W3Ta4Ti2 in P-3m1
functional: DFT (r2SCAN)
M_tot per f.u.: 0.00 Bohr magnetons